Computed values

Formula  Symmetry  Method  Result
CdAl4As4Te  R3m, #160  AM05  hole effective mass (harmonic mean over directions) 0.326 m_0
Ti2VIn  P4/mmm  r2SCAN+rVV10  ΔHf -0.20 eV/atom